DFT results

At the GW (G0W0@r2SCAN) level, K2BrClF2 (space group I4mm) (start: r²SCAN) shows a calculated VBM–CBM gap of 6.6 eV.

At the r2SCAN+U level, LiUNbO<sub>6</sub> (space group No. 14) shows a ρ<sub>calc</sub> of 5.88 g cm⁻³ and an energy above the lowest-energy combination of other phases of -20 meV/atom.

At the PET-OMat-S (machine-learned potential) level, MgHgSe2 (space group P3m1) shows an average volume per atom of 29 Å^3/atom.

According to DFT (PBEsol), Ta2CoNi (space group Pmmm) has an average volume per atom of 14 Å^3/atom.

At the r2SCAN+rVV10 level, K<sub>2</sub>Hf<sub>3</sub>Se<sub>6</sub> (space group No. 12) shows a minimum plasma energy over polarizations of 0.72 eV, a planar-surface α<sub>s</sub> of 66 %, a plasmonic figure of merit −ε′/ε″ at 633 nm of 0.00, a reflectance at 633 nm of 16 % and a T<sub>vis</sub> (10 nm film) of 71 %.

According to r2SCAN+rVV10, BaCaI<sub>4</sub> (space group No. 13) has an average volume per atom of 43 Å^3/atom.

At the r2SCAN meta-GGA level, GePoO4 (space group I41/a) shows an energy above the lowest-energy combination of other phases of 13 meV/atom.

According to a learned potential, quasi-harmonic to first order, on a structure that the potential relaxed and DFT didn't, BaCu<sub>2</sub>Ge<sub>2</sub>O<sub>7</sub> (space group No. 62) has a direction-averaged linear CTE at 300 K (MLIP) of 8.3 ppm/°C, a mean α<sub>L</sub> (ML potential, 300–1000 K) of 9.6 ppm/°C, a Grüneisen γ (300 K, ML potential) of 0.91, a MLIP-predicted isochoric thermal pressure coefficient at 300 K of 2.05 MPa/K, an axial thermal expansivity along a at T = 300 K using a machine-learned force field of 12.3 ppm/°C and a MLIP-predicted axial thermal expansion coefficient α<sub>b</sub> at 300 K of 2.2 ppm/°C.

At the r2SCAN+rVV10 level, Al<sub>2</sub>GeS<sub>4</sub> (space group No. 164) shows an average volume per atom of 21 Å^3/atom.

At the DD-r2SCANH with spin-orbit coupling level, magnesium orthotellurate (Mg<sub>3</sub>TeO<sub>6</sub>) (space group No. 148) shows a lowest direct band-to-band transition energy minus band gap in DD-r2SCANH of 0.22 eV.

At the r2SCAN meta-GGA level, Na<sub>6</sub>As<sub>2</sub>S<sub>7</sub> (space group No. 146) shows a calculated direct band gap of 2.10 eV.

According to at 0 K, r2SCAN, SrBiO<sub>2</sub>I (space group No. 107) has a largest clamped electro-optic coefficient of 8.81 pm/V, a largest n³r at constant strain of 91.5 pm/V and a max. n³r^S/ε (ε parallel to the field) of 5.91 pm/V.